DFT results

r²SCAN run on Ag1 Ca2 Mg1 in Cmmm, No. 65 finished: volume of the unit cell = 224.2 Å³, number of atoms in the cell = 8, volume per atom = 28.02 Å³
SevenNet-l3i5 (machine-learned potential) run on As1 Se1 Th1 in P4/nmm, No. 129 finished: cell volume (Z = 2) = 147.0 Å³
r²SCAN run on CsSrBi6 in R-3m finished: cell volume (hexagonal axes, Z = 6) = 1847 Å³
GGA-PBEsol run on Ba in Fm-3m, No. 225 finished: cell volume = 233.5 Å³, number of atoms in the cell = 4
PBE+D3(BJ) run on F2 H2 In1 Li1 in R3m, No. 160 finished: unit cell volume (hexagonal axes, Z = 3) = 199.0 Å³, volume per atom = 11.06 Å³
GGA-PBEsol run on BaSrCuAsO in P-1 finished: unit-cell volume = 444.7 Å³, number of atoms in the cell = 20, volume per atom = 22.23 Å³
r2SCAN+rVV10 run on CsNi2Se3 in R-3m finished: volume of the conventional unit cell (hexagonal axes) = 895.3 Å³, number of formula units Z = 6
GGA-PBEsol run on Ag4Br3Cl in Pm-3m finished: unit cell volume (8 atoms) = 177.6 Å³
HSE run on Ba2As in I4/mmm finished: unit cell volume (12 atoms) = 459.0 Å³
rVV10 run on C11H20N2O3 in P1 finished: unit cell volume = 294.6 Å³, number of formula units Z = 1
r²SCAN run on PbHf2O5 in Cmmm finished: unit cell volume (16 atoms) = 222.2 Å³
PET-OMat-S (machine-learned potential) run on FeCo5Te6 in R-3 finished: cell volume V (hexagonal axes, Z = 3) = 627.6 Å³, volume per atom = 17.43 Å³
r2SCAN+rVV10 run on Pb1 Sn2 Tb1 in P4/mmm, No. 123 finished: unit cell volume (Z = 1) = 106.0 Å³
GGA-PBEsol run on Hf3 Ni1 O1 in Cmcm, No. 63 finished: volume of the conventional unit cell (Z = 4) = 302.4 Å³
GGA-PBE run on Si2 Ta1 Zr1 in P2_1/m, No. 11 finished: cell volume (8 atoms) = 131.7 Å³
r²SCAN run on Ac1 Co1 Ni4 in Cmmm, No. 65 finished: unit cell volume = 178.3 Å³, number of atoms in the cell = 12
GGA-PBE run on K1 S3 Ta1 in Pm-3m, No. 221 finished: unit-cell volume = 115.2 Å³, number of atoms in the cell = 5
r²SCAN run on TaPt3 in Pm-3m finished: unit cell volume (Z = 1) = 62.80 Å³, volume per atom = 15.70 Å³
r²SCAN run on Cu2MnO4 in Imma finished: volume of the unit cell = 280.0 Å³, number of atoms in the cell = 28
MACE-MPA-0 (machine-learned potential) run on LuCo2 in I41/amd finished: conventional cell volume (12 atoms) = 178.3 Å³
GGA-PBEsol run on Fe4 Ga5 Ir1 in P4/mmm, No. 123 finished: unit cell volume (Z = 1) = 120.5 Å³, volume per atom = 12.05 Å³
r²SCAN run on Ge1 In1 Y1 in Cmcm, No. 63 finished: unit cell volume (Z = 4) = 275.9 Å³
r²SCAN run on O8 Sr1 Ti1 V2 in C2/c, No. 15 finished: volume of the conventional unit cell = 684.0 Å³, number of atoms in the cell = 48, volume per atom = 14.25 Å³
LAK run on WO3 in P4/nmm finished: volume of the unit cell (Z = 2) = 113.9 Å³